{"formula": "hexagonal NbPtGa", "sg": "P6_3/mmc", "xc": "r²SCAN", "principal EFG component V_zz at the Nb site [×10²¹ V/m²]": -11.8, "EFG asymmetry parameter η at the Nb site": 0.00, "magnitude of C_Q(Nb) [MHz]": 91.0, "Nb NQR frequency ν_NQR (highest line) [MHz]": 15.2, "principal EFG component V_zz at the Ga site [×10²¹ V/m²]": 7.38, "EFG asymmetry parameter η at the Ga site": 0.00}
{"formula": "film of Ti(10-10) (P6_3/mmc) on Te(10-10) (P3_121)", "xc": "r2SCAN+rVV10 with HSE06 band edges", "remark": "this method failed a lab check: a barrier's change between two metals on one substrate", "n-type barrier height [eV]": 0.32, "p-type barrier height [eV]": 0.09}
{"formula": "orthorhombic YTi2", "sg": "Cmcm", "xc": "r²SCAN", "remark": "metallic, and in good metals electrons carry most of the heat", "bulk-to-shear modulus ratio": 1.67, "longitudinal speed of sound [km s⁻¹]": 4.99, "v_t [km s⁻¹]": 2.88, "Debye-averaged speed of sound [km s⁻¹]": 3.19, "characteristic Debye temperature Θ [K]": 337, "minimum phonon thermal conductivity [W/m·K]": 0.75}
{"formula": "orthorhombic Ca3Mg5", "sg": "Cmmm", "xc": "r²SCAN", "E_f [eV atom⁻¹]": -0.03}
{"formula": "monoclinic Lu3Se2S2", "sg": "C2/m", "xc": "r2SCAN+rVV10", "a-axis plasma frequency [eV]": 2.95, "Drude plasma frequency for E ∥ b [eV]": 4.30, "ω_p (E ∥ c) [eV]": 3.14, "maximum directional plasma frequency ω_p,max [eV]": 4.30}
{"formula": "Mn2Fe3Pt2Ni3", "sg": "P4/mmm", "xc": "PBEsol", "remark": "not the ground state", "net spin moment [μB/atom]": 1.77}
{"formula": "monoclinic EuNiGe", "sg": "P2_1/c", "xc": "r²SCAN", "remark": "metallic, and in good metals electrons carry most of the heat", "bulk-to-shear modulus ratio": 2.19, "longitudinal speed of sound [km s⁻¹]": 3.58, "v_t [km s⁻¹]": 1.91, "Debye-averaged speed of sound [km s⁻¹]": 2.13, "characteristic Debye temperature Θ [K]": 233, "minimum phonon thermal conductivity [W/m·K]": 0.55}
{"formula": "orthorhombic SrLaAg10", "sg": "Pmmm", "xc": "r²SCAN", "number of electrons in occupied 5d states per La atom": 2.2, "occupied La 5d band centre relative to E_F [eV]": -2.25, "number of electrons in occupied 4f states per La atom": 0.1, "occupied La 4f band centre relative to E_F [eV]": -2.40, "number of electrons in occupied 4d states per Ag atom": 9.9, "occupied Ag 4d band centre relative to E_F [eV]": -4.93}
{"formula": "monoclinic AgPuO4", "sg": "C2/m", "xc": "r2SCAN+U", "Ag 4d partial density of states at the Fermi level per eV per Ag atom": 0.29, "Pu 6d partial density of states at the Fermi level per eV per Pu atom": 0.016, "Pu 5f partial density of states at the Fermi level per eV per Pu atom": 0.20, "O 2p partial density of states at the Fermi level per eV per O atom": 0.091}
{"formula": "tetragonal NiRhNbO6", "sg": "P4_2nm", "xc": "r2SCAN+U", "energy above the ground-state hull [meV atom⁻¹]": 89, "theoretical density [g/cm^3]": 6.00}
{"formula": "rhombohedral BaMg2(PO4)2", "sg": "R-3", "case": "electron carriers", "xc": "r2SCAN with spin–orbit coupling", "absolute Seebeck coefficient S(T = 600 K) at doping level N = 1e+18 cm⁻³ [uV/K]": -479, "absolute Seebeck coefficient S(T = 600 K) at doping level N = 1e+19 cm⁻³ [uV/K]": -284, "absolute Seebeck coefficient S(T = 600 K) at doping level N = 1e+20 cm⁻³ [uV/K]": -113}
{"formula": "monoclinic BaY2F8", "sg": "C2/m", "xc": "DD-r2SCANH with spin-orbit coupling", "calculated VBM–CBM gap [eV]": 12.46}
{"formula": "cubic Cs2KScF6", "sg": "Fm-3m", "xc": "r²SCAN", "bulk modulus (K) [GPa]": 38.0}
{"formula": "trigonal V3Br7Cl", "sg": "P3m1", "xc": "r2SCAN+U+rVV10", "minimum V–Cl interatomic distance [Å]": 2.51, "minimum V–Br interatomic distance [Å]": 2.54}
{"formula": "Ca6N3ICl2", "sg": "P-3m1", "xc": "r²SCAN", "energy above the ground-state hull [meV atom⁻¹]": 9, "E_coh [eV atom⁻¹]": 4.23, "theoretical density [g/cm^3]": 3.29, "DFT+SOC formation energy [eV atom⁻¹]": -1.667}
{"formula": "orthorhombic HfPtZn", "sg": "Cmcm", "xc": "r²SCAN", "remark": "metallic, and in good metals electrons carry most of the heat", "carrier thermal conductivity at 300 K according to the Wiedemann–Franz law [W/m·K]": 22, "bulk-to-shear modulus ratio": 2.88, "longitudinal speed of sound [km s⁻¹]": 4.20, "v_t [km s⁻¹]": 2.05, "Debye-averaged speed of sound [km s⁻¹]": 2.30, "characteristic Debye temperature Θ [K]": 266, "minimum phonon thermal conductivity [W/m·K]": 0.70}